SevenNet-l3i5 (machine-learned potential) predicts that B1 Ga1 Zr2 in R-3m (+1% biaxial strain in the (11-20) plane) has an energy relative to the unstrained cell of 1.633 meV/atom and a mean in-plane stress, positive in tension of 1.413 GPa. r2SCAN+rVV10 predicts that As2 S1 Se2 in R3m (remark: has imaginary modes) has a most imaginary phonon frequency of -82 cm-1, a highest phonon frequency of 300 cm-1 and a highest longitudinal phonon frequency at gamma of 300 cm-1. DFT-HSE06 predicts that a Ga atom occupying a Si lattice site (Ga_Si) in distrontium silicate (Sr2SiO4) in Fddd (1 in 6) has a substitution energy of 6.7 eV. PBEsol+DMFT predicts that Co2 Cu2 Ru3 in C2/m has a largest lasting moment of a d shell in the paramagnet of 0.601 μB, a largest instantaneous moment of a d shell of 1.589 μB and a mass enhancement of the quasiparticles of 1.599. DFT-r2SCAN gives Pd8Cu2Bi in C2/m a permittivity at 633 nm (ε1) of -9.0 and a permittivity at 633 nm (ε2) of 20. DFT-r2SCAN predicts that Cu1 Fe1 Ga1 Ti1 in F-43m has a states at the Fermi level per eV per atom of its element (Ti 3d) of 1.11, a states at the Fermi level per eV per atom of its element (Fe 3d) of 0.48, a states at the Fermi level per eV per atom of its element (Cu 3d) of 0.21, a states at the Fermi level per eV per atom of its element (Ga 4s) of 0.013 and a states at the Fermi level per eV per atom of its element (Ga 4p) of 0.27. DFT-r2SCAN gives Ba1 La2 Mn1 S4 Se1 in I4/mcm a largest atomic moment of 4.01 μB, a magnetisation of 0.00 T and a lead of parallel spins over the best other order of -25 meV per magnetic atom. DD-RSH-CAM predicts that a vacant O site (Va_O) in ordered In0.5Ga1.5O3 in P-1 (site 2i at 0.24 0.32 0.4) (remark: further charges may be stable) has a transition level above valence band (+2/0) of 3.79 eV and a transition level below conduction band (+2/0) of 1.43 eV. r2SCAN+rVV10 with HSE06 band edges predicts that a Cl atom occupying a S lattice site (Cl_S) in Ba2 S4 Ti1 in Pnma (site 4c at 0.02 0.25 0.91) (remark: further charges may be stable) has a zero phonon line (hole capture at charge 0) of 2.25 eV, a relaxation energy (hole capture at charge 0) of 0.50 eV, a mean phonon energy (hole capture at charge 0) of 36 meV, a lower bound on the Huang Rhys factor (hole capture at charge 0) of 13.8, a classical barrier to nonradiative capture (hole capture at charge 0) of 1.51 eV and an emission peak if radiative (hole capture at charge 0) of 1.75 eV. DFT-r2SCAN predicts that the (101) surface of SrFeCoGe2 in I-4m2 (ending in Ge over Co and, on the other side, ending in Ge over Fe) has a mean surface energy of 1.16 J/m² and a mean tensile surface stress averaged over directions of 0.2 N/m. DFT-r2SCAN predicts that Ag2 In1 Sb1 Se4 in Cmme has a density of 6.881 g/cm³, a mean distance to the nearest neighbour of 2.786 Å, a lattice constant a of 8.064 Å, a lattice constant b of 11.38 Å and a lattice constant c of 8.082 Å. DFT-r2SCAN predicts that Au6 Mg1 Zn5 in Cmmm has a states at the Fermi level of 0.23 per eV per atom. DFT-HSE06 predicts that ordered CsCd0.5Zn0.5F3 in I4/mmm has a lattice constant a of 6.186 Å, a lattice constant c of 8.748 Å, a density of 5.531 g/cm³ and a mean distance to the nearest neighbour of 2.311 Å. DFT-r2SCAN gives interfacial H interstitial in the abrupt model of SiO2 on Si(111) (1.95×10¹⁴ per cm²) (remark: another sort of site lies lower; energies inside the oxide are probably several eV too high; an idealized interface; this method failed its lab check) an energy relative to the main interface site (as an interstitial, in the interior of Si) of 0.40 eV, an energy relative to the main interface site (as an interstitial, in the interface) of 0.00 eV, an energy relative to the main interface site (in place of O, in the interface) of -0.58 eV and an energy relative to the main interface site (as an interstitial, in the interior of SiO2) of 1.06 eV. DFT-HSE06 predicts that La1 Pb1 Ru1 in P4/nmm (on the lattice of LaRuGe) has a calculated band gap of 0.0 eV. r2SCAN+rVV10 predicts that As4 Cd1 Ga2 Sn1 (110) in I-42m (terminated by half a plane of Ga2As2 over CdSnAs2, from the bulk band edges) has a surface electron affinity of 4.3 eV. r2SCAN+rVV10 gives AgMg(110) on Ti-ended Ti2GaC(0001) (211 MAX structure) a work of separation of 3.18 J/m², a work of adhesion (at most twice the metal's surface energy) of 2.18 J/m², a contact angle of 0 degrees and a spacing of 2.46 Å. DFT-r2SCAN predicts that Pd4 Sn1 in Fdd2 has a reflectance (450 nm) of 53 %, a reflectance (550 nm) of 58 %, a reflectance (633 nm) of 60 % and a reflectance (650 nm) of 60 %. r2SCAN+rVV10 gives NbB (001) on HfSiO4 (101) a shortest distance across of 2.24 Å and an interface dipole of 0.363 eV. DFT-HSE06 predicts that C2 Nb1 Sc1 (11-20) in P6_3/mmc (8.0 Å film) has a density of states within about 0.2 eV of the Fermi level of 0.345 states/eV per atom. r2SCAN+rVV10 predicts that ScPuBr5 in P21/m has a magnetisation of 0.35 T. r2SCAN+U gives SrAlPuO6 in P-31c a quadrupole coupling size (Al) of 0.614 MHz, a highest NQR line (Al) of 0.184 MHz, a field gradient Vzz (O) of 4.95 ×10²¹ V/m², a field gradient's asymmetry (O) of 0.45, a quadrupole coupling size (O) of 3.07 MHz and a highest NQR line (O) of 0.887 MHz. r2SCAN+rVV10 predicts that S1 Se5 Sn3 in R3 has a mean electron mass of 0.34 electron masses. DFT-r2SCAN predicts that Si (111) contacted by YIr2 has an interface energy of -0.37 J/m².